Calculated properties

tetragonal Pt2Al (No. 139) was studied in DFT-r2SCAN, where its magnetic moment equals 0.00 μB/formula unit.
Within DFT-PBE, rhombohedral Ca3Mg2N3I (No. 160) is found to have a magnetic moment of 0.00 μB/formula unit.